Calculated properties

r2SCAN+rVV10 run on CrVO2(OH)2 (space group C2/m) finished: magnetic moment = 0.00 μ_B/atom
DFT (PBEsol) run on Mn2 W1 (space group C2/m) finished: magnetic moment = 0.77 μ_B/atom
r2SCAN+rVV10 run on Ba1 P3 Sn1 Y1 (space group Pnma) finished: magnetic moment = 0.00 μ_B/atom
r2SCAN meta-GGA run on Ca1 Cu1 Sn1 (space group P6₃/mmc) finished: magnetic moment = 0.00 μ_B/atom
HSE12 run on Co4Ga3Ge (space group P4/mmm), (110) surface, 4.0 Å film finished: magnetic moment = 0.82 μ_B/atom
r2SCAN meta-GGA run on MnPdO4 (space group Cmmm) finished: magnetic moment = 0.00 μ_B/atom
r2SCAN meta-GGA run on MgZn2-type EuMg₂ finished: magnetic moment = 0.00 μ_B/atom
r2SCAN+U+rVV10 run on MnNpBr5 (space group C2/c) finished: magnetic moment = 1.29 μ_B/atom